Simulation summary

Compound; Symmetry; Theory; Result
monoclinic Y3Se4; C2/m; r2SCAN+rVV10; "unscreened plasma energy of the conduction electrons 3.25 eV; minimum principal-axis bare plasma energy ħω_p,min 2.80 eV; lowest plasmon frequency 1.49 eV; extent of the optically clear region above the plasmon energy 1.46 eV; absorptance averaged over the solar spectrum in the opaque limit 69 %; daylight transmission at 10 nm thickness 89 %"
tetragonal V2Co2Pd; P4/mbm; r2SCAN; "unscreened plasma energy of the conduction electrons 2.38 eV; minimum principal-axis bare plasma energy ħω_p,min 2.06 eV; lowest plasmon frequency 11.05 eV; absorptance averaged over the solar spectrum in the opaque limit 38 %; daylight transmission at 10 nm thickness 10 %; hyperbolic bandwidth 0.00 eV"
YIr3Ge2; P6/mmm; r2SCAN; "unscreened plasma energy of the conduction electrons 5.43 eV; minimum principal-axis bare plasma energy ħω_p,min 2.93 eV; lowest plasmon frequency 18.75 eV; absorptance averaged over the solar spectrum in the opaque limit 39 %; daylight transmission at 10 nm thickness 24 %; hyperbolic bandwidth 0.00 eV"
rhombohedral Mg5Ag5Zn2; R-3m; r2SCAN; "unscreened plasma energy of the conduction electrons 6.83 eV; minimum principal-axis bare plasma energy ħω_p,min 5.64 eV; lowest plasmon frequency 8.69 eV; localised surface plasmon Q factor (−ε_1/ε_2) for 633 nm light 1.1; absorptance averaged over the solar spectrum in the opaque limit 21 %; daylight transmission at 10 nm thickness 27 %"
TaRuPtCu; F-43m; r2SCAN; "unscreened plasma energy of the conduction electrons 2.77 eV; lowest plasmon frequency 15.18 eV; absorptance averaged over the solar spectrum in the opaque limit 43 %; daylight transmission at 10 nm thickness 20 %; average interband ε₂ between 800 and 2500 nm 42"
orthorhombic Sr3GaAlSi2; Imm2; r2SCAN; "unscreened plasma energy of the conduction electrons 2.39 eV; minimum principal-axis bare plasma energy ħω_p,min 0.85 eV; lowest plasmon frequency 0.73 eV; interband transition threshold 0.66 eV; extent of the optically clear region above the plasmon energy 0.00 eV; absorptance averaged over the solar spectrum in the opaque limit 60 %"
hexagonal Sc3PdPt2Ga3; P-62m; r2SCAN; "unscreened plasma energy of the conduction electrons 4.06 eV; minimum principal-axis bare plasma energy ħω_p,min 3.16 eV; lowest plasmon frequency 12.53 eV; absorptance averaged over the solar spectrum in the opaque limit 45 %; daylight transmission at 10 nm thickness 19 %; hyperbolic bandwidth 0.00 eV"
rhombohedral Ru3PtAl4; R-3m; r2SCAN; "unscreened plasma energy of the conduction electrons 5.82 eV; minimum principal-axis bare plasma energy ħω_p,min 5.29 eV; lowest plasmon frequency 19.63 eV; absorptance averaged over the solar spectrum in the opaque limit 44 %; daylight transmission at 10 nm thickness 37 %; hyperbolic bandwidth 0.00 eV"